First-principles data

MnGe2 [I4/mcm] / PBEsol+DMFT / γ 29.802 mJ/(mol K²)
Fe2Co2Al3Si [P4mm, tetragonal], 2 + 2 superlattice / PBEsol+DMFT / γ 16.496 mJ/(mol K²)
MoZrVTe6 [Cm] / PBEsol+DMFT / γ 15.525 mJ/(mol K²)
Ir3NiSi2 [I-42d, tetragonal] / PBEsol+DMFT / γ 7.962 mJ/(mol K²)